Simulation summary

Compound & Symmetry & System & Theory & Remark & Result & measured \\
\hline
EuPd2Cu3 & P6/mmm & - & r2SCAN meta-GGA & - & E_f -0.36 eV/atom & - \\
Zr₂PdPtGa₂ & P-6m2 & - & r2SCAN meta-GGA & - & calculated fundamental gap including spin–orbit effects 0.00 eV & - \\
Ti₄MoC₄N & P6₃/mmc & - & r2SCAN meta-GGA & - & net magnetization 0.00 μB per atom & - \\
1L-SnSe₂ supported on Mo(110) & - & - & r2SCAN+rVV10 with HSE06 band edges & the sheet didn't stay whole; this method failed a lab check: a barrier's change between two contacts, against spectra & Φ_Bn 0.494 eV; Φ_Bp 0.941 eV & - \\
monoclinic samarium oxymolybdate & - & - & r2SCAN meta-GGA & - & V_zz at the Mo nucleus 8.98 ×10²¹ V/m²; electric field gradient asymmetry η at the molybdenum nucleus 0.97; magnitude of the Mo quadrupole coupling constant 4.78 MHz; highest nuclear quadrupole resonance frequency of molybdenum 1.27 MHz & - \\
SnW₃(PO₄)₆ & P1 & - & r2SCAN+U & - & Curie temperature 18 K; mean-field ordering temperature 29 K; θ_CW 23 K; energy width of the spin-wave spectrum 24 meV; D_sw 42 meV Å²; micromagnetic exchange stiffness 0.14 pJ/m & - \\
C₅H₅N₅O₅ & C2/c & - & r2SCAN+rVV10 & - & average QTAIM atomic volume of C 7.6 Å³; average QTAIM atomic volume of H 2.9 Å³; average QTAIM atomic volume of O 14.8 Å³; average QTAIM atomic volume of N 10.3 Å³ & - \\
BaAl(BO3)F2 & P-62c & K on Ba's site & r2SCAN with HSE06 band edges & further charges may be stable & E(0/-) - E_VBM 1.73 eV; E_CBM - E(0/-) 6.58 eV & - \\
MoO(PO₄) & P4/n & - & r2SCAN+U+rVV10 & - & ρ 4.32 g/cm³ & density 4.06 g/cm³ (single crystal, directly measured density) \\
GaAl7O12 & R-3 & - & r2SCAN meta-GGA & - & vibrational free energy F_vib at T = 50 K 90 meV per atom; vibrational free energy F_vib at T = 100 K 90 meV per atom; vibrational free energy F_vib at T = 200 K 87 meV per atom; vibrational free energy F_vib at T = 298 K 78 meV per atom; vibrational free energy F_vib at T = 600 K 22 meV per atom; vibrational free energy F_vib at T = 1000 K -106 meV per atom & - \\
Ba₂Pb & Fm-3m & - & r2SCAN meta-GGA & - & mean atomic volume 50.9 Å3/atom & - \\
NiPtAg₂ & P4mm & - & r2SCAN meta-GGA & - & size of the spin moment per nickel atom with spin-orbit interaction included 0.85 μB; size of the spin moment per platinum atom with spin-orbit interaction included 0.22 μB & - \\